Calculated properties

V2ReRu (Fm-3m)
functional: vdW-DF-C09
unit-cell volume (Z = 4): 215.6 Å³
volume per atom: 13.47 Å³

strontium ruthenium tin oxide (Sr2RuSnO6) (P4/mmm, tetragonal)
functional: MACE-MPA-0 (machine-learned potential)
unit-cell volume: 133.1 Å³
number of atoms in the cell: 10

uranium beryllium carbide (U4Be2C3) (R-3m, rhombohedral)
functional: DFT (r2SCAN)
unit-cell volume (hexagonal axes, 27 atoms): 354.0 Å³

intermetallic Nb3W (Fm-3m, cubic)
functional: r2SCAN+SOC
unit-cell volume: 277.5 Å³
number of atoms in the cell: 16

La2MnSiO6 (R-3, rhombohedral)
functional: r2SCAN+U
unit-cell volume (hexagonal axes, 30 atoms): 349.5 Å³

MnCoPt6Pd2Ni2 (Pm, monoclinic)
functional: DFT (r2SCAN)
unit-cell volume (Z = 1): 170.3 Å³
volume per atom: 14.19 Å³

AlGaS2Se (Cm, monoclinic)
functional: DFT (r2SCAN)
unit-cell volume (10 atoms): 228.6 Å³

tin selenide (Sn3Se5) (R-3m, rhombohedral)
functional: r2SCAN+rVV10
unit-cell volume (hexagonal axes, Z = 3): 626.4 Å³

tin bismuth fluoride (Sn2BiF) (R-3m, rhombohedral)
functional: r2SCAN+rVV10
unit-cell volume (hexagonal axes, 12 atoms): 287.3 Å³

Ca2MgPAs (Cmc21, orthorhombic)
functional: r2SCAN+rVV10
unit-cell volume: 484.9 Å³
number of atoms in the cell: 20

C (Fd-3m, cubic)
functional: revPBE
unit-cell volume: 46.08 Å³
number of atoms in the cell: 8

γ-CuI (F-43m)
functional: GFN1-xTB (tight binding)
unit-cell volume (Z = 4): 237.5 Å³

La2YWO3N3 (P21)
functional: DFT (r2SCAN)
unit-cell volume (Z = 2): 284.8 Å³

lanthanum iron silicide (LaFeSi2) (R-3m, rhombohedral)
functional: DFT (r2SCAN)
unit-cell volume (hexagonal axes, Z = 3): 223.8 Å³

barium aluminum gallium oxide (BaAl3GaO7) (P63, hexagonal)
functional: DFT (PBEsol)
unit-cell volume (24 atoms): 285.5 Å³
volume per atom: 11.90 Å³

Ga5PAsSb3 (R3m, rhombohedral)
functional: DFT (PBEsol)
unit-cell volume (hexagonal axes): 768.8 Å³
number of atoms in the cell: 30

intermetallic Nb2RuCu (P4/mmm, tetragonal)
functional: DFT (PBEsol)
unit-cell volume: 59.41 Å³
number of formula units Z: 1

melilite-type Sr2MgSi2O7
functional: revTPSS
unit-cell volume (24 atoms): 335.3 Å³
volume per atom: 13.97 Å³

TiRh5 (P4/mmm)
functional: DFT (r2SCAN)
unit-cell volume (12 atoms): 166.6 Å³

NaLi6TaO6 (R-3m)
functional: DFT (r2SCAN)
unit-cell volume (hexagonal axes, 42 atoms): 408.7 Å³

BaAc9ON8H (P4/m, tetragonal)
functional: DFT (r2SCAN)
unit-cell volume: 420.6 Å³
number of formula units Z: 1
volume per atom: 21.03 Å³

Sc3As2Se (Immm)
functional: PET-OMat-S (machine-learned potential)
unit-cell volume: 247.7 Å³
number of formula units Z: 2
volume per atom: 20.64 Å³

Pb(BF4)2 (C2, monoclinic)
functional: DFT (r2SCAN)
unit-cell volume: 323.6 Å³
number of atoms in the cell: 22

B2 PdAl
functional: DFT (PBEsol)
unit-cell volume: 28.21 Å³
number of formula units Z: 1
volume per atom: 14.10 Å³